Computed values

Within r²SCAN+rVV10 with HSE06 band edges, 1L GaSe contacted by Bi(0001) (remark: this method failed a lab check: a barrier's change between two contacts, against spectra) is found to have a Schottky barrier height for electrons of 0.667 eV and a Schottky barrier height for holes of 2.32 eV.